First-principles data

Task: estimate the PBEsol+SOC result for Fe5Sn in P-3m1 (-4.5% biaxial strain in the (0001) plane).
Answer: DOS within ~0.2 eV of E_F 0.746 states/eV per atom, largest local magnetic moment (spin contribution) 2.344 μ_B and maximum absolute local orbital moment 0.057 μ_B